Task: estimate the r2SCAN meta-GGA result for Ta2SnO6 (space group P-31m).
Answer: cell volume 126.6 Å³ and number of atoms in the cell 9

Q: What does r2SCAN meta-GGA give for MnB3 (space group C2/m)?
A: The cell volume (Z = 4) is 118.9 Å³.

Q: What does r2SCAN meta-GGA give for Al4NbHf (space group F-43m)?
A: The cell volume (24 atoms) is 393.7 Å³.

Task: estimate the r2SCAN meta-GGA result for SnTi3C (space group Pm-3m).
Answer: cell volume (5 atoms) 75.70 Å³

Task: estimate the r2SCAN meta-GGA result for Sn3Ag2GeTe6 (space group C2/m).
Answer: cell volume 677.0 Å³ and number of formula units Z 2

Task: estimate the PET-MAD-S 1.6 (machine-learned potential) result for LiRbTeF6 (space group P312).
Answer: cell volume (9 atoms) 160.0 Å³ and volume per atom 17.78 Å³

Q: What does r2SCAN meta-GGA give for CoZr3 (space group Cmcm)?
A: The cell volume (16 atoms) is 319.0 Å³.

Task: estimate the r2SCAN+D3(BJ) result for TaIrTe4 (space group Pmn21).
Answer: cell volume 638.3 Å³ and number of atoms in the cell 24

Task: estimate the r2SCAN+U result for RuCo2Li3O6 (space group C2).
Answer: cell volume 217.9 Å³, number of atoms in the cell 24 and volume per atom 9.080 Å³

Q: What does r2SCAN+rVV10 give for Sr3As2 (space group Immm)?
A: The cell volume is 398.3 Å³ and the number of formula units Z is 2.

Q: What does PET-MAD-S 1.6 (machine-learned potential) give for Mg2Sr4Sb3As (space group Cm)?
A: The cell volume is 656.8 Å³ and the number of formula units Z is 2.

Task: estimate the DFT-LDA result for hexagonal close-packed Ti.
Answer: cell volume (2 atoms) 32.22 Å³